First-principles data

Formula; Space group; Method; Elastic constant (C11) [GPa]; Elastic constant (C12) [GPa]; Elastic constant (C13) [GPa]; Elastic constant (C33) [GPa]; Elastic constant (C44) [GPa]; Elastic constant (C66) [GPa]
Y2RhGa; P4/mmm, #123; r2SCAN; 134; 75.2; 66.5; 111; 37.1; 44.3